First-principles data

crystal; symmetry; case; theory; result
Rb2Pt3Se2S2; Cmmm; 2 + 2 superlattice; PBEsol; E_f -0.69 eV per atom
PbGe2Si5; Pmm2, no. 25; -; optB88-vdW; mean atomic volume 24.1 A^3/atom